orthorhombic Sn₃GeO₈ (#71)
functional: DFT (r2SCAN)
average distance from Sn to its 6 nearest neighbors: 2.054 Å